| crystal | space group | theory | result |
|---|---|---|---|
| SiGe3S4 | Cm | r²SCAN+D3(BJ) | volume of the conventional unit cell 375.7 Å³; number of formula units Z 2 |
| Zr2RuO6 | Pmn2_1, orthorhombic | DFT (r2SCAN) | volume of the conventional unit cell 866.9 Å³; number of atoms in the cell 72; volume per atom 12.04 Å³ |